PET-OMat-S (machine-learned potential) run on 211 MAX phase Nb2AlC finished: cell volume (Z = 2) = 118.6 Å³, volume per atom = 14.82 Å³
HSE06 run on NiAs-type MnSe in P63/mmc finished: cell volume V (4 atoms) = 81.00 Å³, volume per atom = 20.25 Å³
r²SCAN run on yttrium digermanate in No. 15 finished: unit-cell volume (Z = 4) = 618.5 Å³
r²SCAN run on Sc3Rh4Ga in No. 166 finished: conventional cell volume (hexagonal axes, 24 atoms) = 375.8 Å³
r²SCAN run on caesium pertechnetate in No. 62 finished: unit cell volume = 487.9 Å³, number of formula units Z = 4
r²SCAN run on ordered ZnS0.6Se0.4 in No. 44 finished: unit-cell volume = 415.1 Å³, number of atoms in the cell = 20
r²SCAN run on Ba6Sr2Pd in No. 225 finished: volume of the conventional unit cell = 2117 Å³, number of atoms in the cell = 36, volume per atom = 58.80 Å³
PBE run on zirconium(II) hydride in No. 141 finished: unit cell volume (12 atoms) = 146.7 Å³
SevenNet-0 (machine-learned potential) run on K4NaCuSb2 in No. 166 finished: conventional cell volume (hexagonal axes) = 825.3 Å³, number of formula units Z = 3
r²SCAN run on Y5Ge6 in No. 65 finished: cell volume V (22 atoms) = 491.0 Å³
r²SCAN run on BAsO3Se in No. 4 finished: unit cell volume = 417.8 Å³, number of formula units Z = 4
PET-OMAD-S (machine-learned potential) run on CaSn2Te3 in No. 71 finished: unit cell volume = 377.8 Å³, number of formula units Z = 2, volume per atom = 31.49 Å³
r²SCAN+rVV10 run on Pd2V5Mo2N6 in No. 156 finished: cell volume V = 149.1 Å³, number of atoms in the cell = 15
B3LYP run on metallic lithium in No. 229 finished: volume of the unit cell (2 atoms) = 40.30 Å³
r²SCAN+rVV10 run on Ag2GeTe3 in No. 36 finished: unit cell volume (Z = 4) = 738.5 Å³
PBEsol run on Fr2MoAgI6 in No. 225 finished: cell volume = 1522 Å³, number of formula units Z = 4
HISS run on Ga3AlPSb3 in Amm2 finished: unit-cell volume = 420.9 Å³, number of formula units Z = 2
r²SCAN+rVV10 run on ZrVSbO7 in Pnma finished: cell volume V (Z = 4) = 575.6 Å³, volume per atom = 14.39 Å³
PBEsol run on Mg2SnSiN4 in I-4 finished: unit cell volume = 195.3 Å³, number of formula units Z = 2
PW91 run on Cu4AgCl5 in No. 71 (remark: doubtful: it relaxed to a cell whose proportions differ from the given one's by over 8%) finished: volume of the unit cell (Z = 2) = 354.3 Å³
r²SCAN run on copper(I) tetracyanoborate in No. 215 finished: cell volume V = 156.3 Å³, number of atoms in the cell = 10
r²SCAN+D4 run on Bi2Ge2PoTe4 in P3m1 finished: cell volume V = 290.1 Å³, number of formula units Z = 1
r²SCAN run on CsKSb2O4 in No. 5 finished: volume of the conventional unit cell = 362.6 Å³, number of atoms in the cell = 16
LDA run on rock-salt SiC in Fm-3m finished: volume of the conventional unit cell = 64.22 Å³, number of atoms in the cell = 8
PET-OMAD-S (machine-learned potential) run on YAuCuSi2 in No. 119 finished: conventional cell volume = 165.9 Å³, number of formula units Z = 2
r²SCAN run on Rb3SbTe3 in No. 160 finished: volume of the unit cell (hexagonal axes, 21 atoms) = 921.6 Å³
PET-MAD-S 1.6+D3(BJ) (machine-learned potential) run on RbKPb2Sb2 in Cm finished: unit cell volume = 458.5 Å³, number of formula units Z = 2
PET-OMat-S (machine-learned potential) run on MnV3Fe4Co4Si4 in No. 215 finished: unit cell volume = 178.9 Å³, number of formula units Z = 1
r²SCAN run on MnPt7 in No. 225 (remark: not the ground state) finished: unit-cell volume (Z = 4) = 486.3 Å³
LDA run on Sr3BPO3 in No. 194 finished: unit cell volume = 290.2 Å³, number of formula units Z = 2
PET-OMat-S (machine-learned potential) run on PdNiGeSi in No. 11 finished: volume of the conventional unit cell (Z = 2) = 115.5 Å³, volume per atom = 14.44 Å³
r²SCAN run on Cs2SeI4 in No. 139 finished: volume of the conventional unit cell (14 atoms) = 739.8 Å³, volume per atom = 52.84 Å³